{"compound": "monoclinic Lu2WO6", "space_group": "P2/c, monoclinic", "method": "r2SCAN", "magnetic moment [μB per formula unit]": 0.00}
{"compound": "tetragonal Na2V2P2O", "space_group": "I4/mmm, tetragonal", "method": "r²SCAN+rVV10", "magnetic moment [μB per formula unit]": 0.00}
{"compound": "tetragonal CdGaAlTe4", "space_group": "I-4, tetragonal", "method": "r2SCAN", "magnetic moment [μB per formula unit]": 0.00}
{"compound": "BaFeNiAs2", "space_group": "I-4m2", "method": "PBE", "magnetic moment [μB per formula unit]": 0.00}
{"compound": "monoclinic Ba4CaGd3Y4O15", "space_group": "Pm, monoclinic", "method": "r2SCAN", "remark": "the magnetic order is undecided", "magnetic moment [μB per formula unit]": 8.00}
{"compound": "tetragonal Fr4Sr3CaBi4", "space_group": "P4/nmm, tetragonal", "method": "r²SCAN+rVV10", "magnetic moment [μB per formula unit]": 0.00}
{"compound": "full-Heusler ScCo2Sn", "method": "r2SCAN", "remark": "other calculations of this phase find no net moment", "magnetic moment [μB per formula unit]": 1.16}
{"compound": "tetragonal WCrCN", "space_group": "I-4m2, tetragonal", "method": "PBEsol", "remark": "another spin order may be lower", "magnetic moment [μB per formula unit]": 1.89}
{"compound": "Mg2RuSi2", "space_group": "C2/m", "method": "r2SCAN", "magnetic moment [μB per formula unit]": 0.00}
{"compound": "LiYTiO4", "space_group": "Pbcm", "method": "r2SCAN", "magnetic moment [μB per formula unit]": 0.00}
{"compound": "tetragonal Rb3Na8Ca2H7", "space_group": "I4/mmm, tetragonal", "method": "r2SCAN", "magnetic moment [μB per formula unit]": 0.00}
{"compound": "tetragonal LaSbTe", "space_group": "P4/nmm, tetragonal", "method": "r²SCAN+rVV10", "magnetic moment [μB per formula unit]": 0.00}
{"compound": "Fe3Ni2", "space_group": "R-3m", "method": "vdW-DF2", "magnetic moment [μB per formula unit]": 9.15}
{"compound": "CsCoO2", "space_group": "I-42d", "method": "r²SCAN+U+rVV10", "magnetic moment [μB per formula unit]": 0.00}
{"compound": "trigonal LiBeNbO3", "space_group": "P3m1, trigonal", "method": "r2SCAN", "magnetic moment [μB per formula unit]": 0.00}
{"compound": "monoclinic VSi31O64", "space_group": "C2, monoclinic", "method": "r2SCAN", "remark": "the magnetic order is undecided", "magnetic moment [μB per formula unit]": 1.00}